DFT results

Within r2SCAN with HSE06 band edges, Zr_Si in gittinsite (CaZrSi2O7) is found to have a transition level above valence band (+1/0) of 1.14 eV, a transition level below conduction band (+1/0) of 5.45 eV, a transition level above valence band (0/-1) of 5.96 eV, a transition level below conduction band (0/-1) of 0.64 eV, a transition level above valence band (-1/-2) of 6.24 eV and a transition level below conduction band (-1/-2) of 0.36 eV.